{"formula": "β-vanadyl phosphate", "xc": "the RPA on two polymorphs", "correction by the RPA to the energy above the start [meV per atom]": 0.0, "energy above the start by the RPA [meV per atom]": 0.0}